Task: estimate the SevenNet-l3i5 (machine-learned potential) result for hexagonal CaAuP (P6₃/mmc).
Answer: enthalpy of formation -0.90 eV/atom

In the lab, WTe2 (Pmn21) shows a formation enthalpy of -38 kJ/mol (single crystal, 298.15 K, fluorine combustion calorimetry).
Q: What does DFT-PBEsol give for hexagonal tungsten telluride (P6̄m2) (remark: doubtful: it includes the strain energy of another functional's geometry)?
A: The enthalpy of formation is -0.09 eV/atom.

Task: estimate the r2SCAN+rVV10 result for monoclinic CeS₂Cl₂ (C2/m).
Answer: enthalpy of formation -1.81 eV/atom

Q: What does r2SCAN+rVV10 give for tetragonal Ag₄TiSe₄ (I4̄2m)?
A: The enthalpy of formation is -0.46 eV/atom.

Task: estimate the DFT-r2SCAN result for orthorhombic KC₂As (Cmcm).
Answer: enthalpy of formation -0.27 eV/atom

Q: What does DFT-r2SCAN give for NbIr5Al4 (P4/mmm)?
A: The enthalpy of formation is -0.99 eV/atom.

Task: estimate the DFT-r2SCAN result for AuIn3As2S2 (P-4m2).
Answer: enthalpy of formation -0.38 eV/atom

Q: What does r2SCAN+rVV10 give for monoclinic Tl₂In₂Se₃ (C2/m)?
A: The enthalpy of formation is -0.57 eV/atom.

Q: What does r2SCAN+rVV10 give for Ca2As (Fm-3m)?
A: The enthalpy of formation is -1.10 eV/atom.

Task: estimate the DFT-r2SCAN result for Ca2PtScO6 (P21/c).
Answer: enthalpy of formation -2.52 eV/atom

Q: What does DFT-r2SCAN give for tetragonal ZrVSn (P4/nmm)?
A: The enthalpy of formation is -0.39 eV/atom.

Q: What does r2SCAN+D3(BJ) give for orthorhombic BaSrHgP₂ (Cmc2₁) (remark: doubtful: it includes the strain energy of another functional's geometry)?
A: The enthalpy of formation is -1.03 eV/atom.

Q: What does DFT-r2SCAN give for tetragonal Sr₂NiIn₂Sn₄ (I4/mmm)?
A: The enthalpy of formation is -0.37 eV/atom.

Task: estimate the DFT-r2SCAN result for monoclinic Li₃NdHo₂Se₆ (C2/m).
Answer: enthalpy of formation -1.95 eV/atom

Task: estimate the DFT-PBEsol result for hexagonal Hf₄AuN₂S (P6̄m2).
Answer: enthalpy of formation -1.44 eV/atom

Task: estimate the DFT-r2SCAN result for NbAuSn2 (R-3m).
Answer: enthalpy of formation 0.12 eV/atom

When K2S (Fm-3m) is measured, the formation enthalpy is -91 kcal/mol (298 K).
Q: What does r2SCAN-L give for antifluorite potassium sulphide?
A: The enthalpy of formation is -1.22 eV/atom.

Task: estimate the DFT-r2SCAN result for rhombohedral Rb₂Mo₃O₉(SeO₃) (R3m).
Answer: enthalpy of formation -1.84 eV/atom

Task: estimate the DFT-PBEsol result for tetragonal ZrTaFe₂ (P4/mmm).
Answer: enthalpy of formation -0.21 eV/atom

Task: estimate the DFT-r2SCAN result for tetragonal Pt₉Sn₂Ge (P4/mmm).
Answer: enthalpy of formation -0.33 eV/atom

Task: estimate the PET-OMAD-S (machine-learned potential) result for tetragonal YVSe₄ (I4₁/a).
Answer: enthalpy of formation -0.93 eV/atom

Q: What does DFT-r2SCAN give for triclinic Mg₃In₂Sn₆ (P1̄)?
A: The enthalpy of formation is 0.05 eV/atom.

Q: What does r2SCAN+U give for orthorhombic Mg₂NiO₄ (Imma)?
A: The enthalpy of formation is -2.03 eV/atom.

Q: What does DFT-r2SCAN give for a chemically disordered alloy of GdTa₀.₆₂₅Nb₀.₃₇₅O₄ (C2/c)?
A: The enthalpy of formation is -3.47 eV/atom.

Task: estimate the PET-OMat-S (machine-learned potential) result for orthorhombic Cs₂CuNbS₄ (Fddd).
Answer: enthalpy of formation -1.12 eV/atom

Task: estimate the N12 result for BaCaSe2 (P63/mmc).
Answer: enthalpy of formation -1.82 eV/atom

Experiment gives MoSe2 (P63/mmc) a formation enthalpy of -234.4 kJ/mol (298 K, fluorine combustion calorimetry).
Task: estimate the PBE+D3 result for 2H-molybdenum diselenide.
Answer: enthalpy of formation -0.68 eV/atom

Q: What does DFT-r2SCAN give for tetragonal SmPd₂As₂ (I4/mmm)?
A: The enthalpy of formation is -0.91 eV/atom.

Q: What does DFT-r2SCAN give for rhombohedral Mg₃Zr₂ (R3̄m)?
A: The enthalpy of formation is 0.04 eV/atom.

Task: estimate the DFT (LDA) result for HfMoS2Te2 (P3m1) (remark: doubtful: it includes the strain energy of another functional's geometry).
Answer: enthalpy of formation -0.81 eV/atom

Q: What does r2SCAN+U+rVV10 give for monoclinic MoO(OH) (P2₁/m)?
A: The enthalpy of formation is -1.63 eV/atom.

Q: What does r2SCAN+rVV10 give for tetragonal Y₃Te₂S (I4/mmm)?
A: The enthalpy of formation is -1.75 eV/atom.